CsMnCl3 (P63/mmc); r²SCAN+U+rVV10; density 3.52 g/cm³; energy above competing phases -19 meV/atom [experimental value: CsMnCl3 (CsMnCl3 I (rhombohedral, 9-layer), R-3m): density = 3.49 g/cm³ (X-ray density)]
three-coordinated nitrogen with a neighboring niobium atom in a 2 nm HfO2 dielectric with a 1.6 nm SiO2 underlayer; HSE06 trap levels in multiphonon rate equations with Poisson's equation; log10 of the threshold drift in mV -0.664
AlGa2N3 (P3m1, no. 156), (0001) plane strained biaxially by +2%; DFT (PBEsol); energy relative to the unstrained cell 11.94 meV/atom; mean in-plane stress, positive in tension 8.509 GPa
Ir4Rh6Ge (C2/m, no. 12); DFT (r2SCAN); density 15.79 g/cm³; energy above competing phases 81 meV/atom; cohesive energy 5.98 eV/atom; states at Fermi level 1.02 per eV per atom
perovskite InLaO3; r²SCAN+rVV10; density 7.19 g/cm³; energy above competing phases -39 meV/atom; cohesive energy 5.95 eV/atom
HfTaC2 (P4/mmm, no. 123); DFT (r2SCAN) (remark: without LO-TO splitting); highest zone-center phonon frequency 628 cm⁻¹
CaLuRu2B4 (Pmn21); DFT (r2SCAN); calculated band gap 0.0 eV
Pb2CGe (R3m, no. 160), point defect N_C, N doping level: 14.3%; DFT (r2SCAN); density of states within about 0.4 eV of the Fermi level 0.286 states/eV per atom